Simulation summary

YScInN3 [C2], neutral Sc-on-Y antisite (site 2 of 2), 48-atom cell | DFT-r2SCAN | avg. 1NN radial relaxation around the defect (+ outward, − inward) -0.076 Å | largest atomic shift in the host crystal 0.080 Å
Ti$_{2}$CN [P3m1], neutral vacancy on the titanium sublattice ($\mathrm{V_{Ti}}$) (site 5 of 6), 48 atoms per supercell | DFT-r2SCAN | avg. 1NN radial relaxation around the defect (+ outward, − inward) 0.075 Å | largest atomic shift in the host crystal 0.102 Å